r²SCAN run on WIr2Zn in P4/mmm finished: ε′(633 nm) = 9.1, imaginary part of the relative permittivity at 633 nm = 32
r²SCAN run on Pd8CuTe2 in No. 71 finished: ε′(633 nm) = -8.0, imaginary part of the relative permittivity at 633 nm = 18
r²SCAN run on Hf6PdSb2 in P-62m finished: ε′(633 nm) = -2.1, imaginary part of the relative permittivity at 633 nm = 21
r²SCAN run on AgAu7Ga2 in No. 139 finished: ε′(633 nm) = -19, imaginary part of the relative permittivity at 633 nm = 5.3
r²SCAN run on Ca2NiZn3Ge4 in P-4m2 finished: ε′(633 nm) = 0.73, imaginary part of the relative permittivity at 633 nm = 14
r²SCAN run on V8Rh in No. 139 finished: ε′(633 nm) = -5.0, imaginary part of the relative permittivity at 633 nm = 28
r²SCAN run on TbNi4Si in No. 65 finished: ε′(633 nm) = -7.6, imaginary part of the relative permittivity at 633 nm = 17
r2SCAN+rVV10 run on CsAmTe2 in No. 166 finished: ε′(633 nm) = 5.5, imaginary part of the relative permittivity at 633 nm = 3.3
r²SCAN run on Pd3Cu2As in No. 65 finished: ε′(633 nm) = -8.6, imaginary part of the relative permittivity at 633 nm = 20
r²SCAN run on Sc4AsPS2 in No. 10 finished: ε′(633 nm) = 5.1, imaginary part of the relative permittivity at 633 nm = 4.7
r²SCAN run on CoPtSn4 in P4/mmm finished: ε′(633 nm) = 5.4, imaginary part of the relative permittivity at 633 nm = 27
r²SCAN run on Cu4Au3Al2 in No. 2 finished: ε′(633 nm) = -11, imaginary part of the relative permittivity at 633 nm = 9.2
r²SCAN run on Sc2InIrO8 in No. 65 finished: ε′(633 nm) = 2.3, imaginary part of the relative permittivity at 633 nm = 9.8
r²SCAN run on ordered SrPd2Sn1.5Si0.5 in No. 115 finished: ε′(633 nm) = -11, imaginary part of the relative permittivity at 633 nm = 9.0
r2SCAN+rVV10 run on Ba2Pt4InBi3 in No. 115 finished: ε′(633 nm) = -6.6, imaginary part of the relative permittivity at 633 nm = 17
r²SCAN run on Mg3Au12In in No. 123 finished: ε′(633 nm) = -11, imaginary part of the relative permittivity at 633 nm = 8.3
r²SCAN run on SmAg2In in No. 225 finished: ε′(633 nm) = 2.1, imaginary part of the relative permittivity at 633 nm = 22
r²SCAN run on Zr10Bi7 in P-31m finished: ε′(633 nm) = -0.33, imaginary part of the relative permittivity at 633 nm = 18
r²SCAN run on Ru2Zn2P in No. 127 finished: ε′(633 nm) = 11, imaginary part of the relative permittivity at 633 nm = 16
r²SCAN run on Sc6Ir5Ge in Immm finished: ε′(633 nm) = -7.1, imaginary part of the relative permittivity at 633 nm = 11
r²SCAN run on SrLaNi8B2 in P6/mmm finished: ε′(633 nm) = -0.08, imaginary part of the relative permittivity at 633 nm = 25
r²SCAN run on calcium ruthenium trioxide (CaRuO3) in No. 167 finished: ε′(633 nm) = 5.8, imaginary part of the relative permittivity at 633 nm = 1.6
r²SCAN run on Ag8ZnGa2 in No. 12 finished: ε′(633 nm) = -18, imaginary part of the relative permittivity at 633 nm = 12
r²SCAN run on Ti2FeGa in No. 123 finished: ε′(633 nm) = 4.9, imaginary part of the relative permittivity at 633 nm = 23